Computed values

According to DFT (r2SCAN), Pd5AuH4 in C2/m has a states at the Fermi level per eV per atom of its element (Pd 4d) of 0.29, a states at the Fermi level per eV per atom of its element (Au 5d) of 0.13 and a states at the Fermi level per eV per atom of its element (H 1s) of 0.073.
According to r2SCAN with spin–orbit coupling, Bi4O7 in P-1 (remark: The undoped crystal's own electrons and holes change the coefficient by 10 μV/K or more up to 10¹⁸ per cm³ at 900 K, and the second set's often at heavier doping and lower temperature too. Those values hang on the gap, and on giving electrons and holes the same relaxation time. r2SCAN usually makes a gap too narrow. HSE06 gives these bands a gap of 2.14 eV) has a undoped Seebeck coefficient with scattering by density of states (900 K) of -786 μV/K.